First-principles data

compound & space group & system & theory & result \\
\hline
V$_{3}$Cl$_{8}$ & C2/m & - & hybrid DFT (HSE06) & computed lowest direct bandgap 1.10 eV \\
CaGeO3 perovskite & Pnma & Pd substituting for Ca, 1 in 8 & DFT (PBEsol) & total spin moment m$_{s}$ of the cell 2 Bohr magnetons; largest local magnetic moment (spin contribution) 1.204 Bohr magnetons \\